CaCu5-type SrCu5 (space group P6/mmm, #191) was studied in DFT-r2SCAN, where its percent change of axes for 1 percent of volume (a) equals 0.40 and its percent change of axes for 1 percent of volume (c) equals 0.20.
Within DFT-r2SCAN, strontium metatantalate (SrTa2O6) (space group P4/mmm, #123) is found to have a percent change of axes for 1 percent of volume (a) of 0.34 and a percent change of axes for 1 percent of volume (c) of 0.32.
Ba3LaS4 (space group P2/c, #13) was studied in r²SCAN+rVV10, where its percent change of axes for 1 percent of volume (a) equals 0.33, its percent change of axes for 1 percent of volume (b) equals 0.34 and its percent change of axes for 1 percent of volume (c) equals 0.33.
Within DFT-r2SCAN, TiNbN2 (space group P4/mmm) is found to have a percent change of axes for 1 percent of volume (a) of 0.34 and a percent change of axes for 1 percent of volume (c) of 0.33.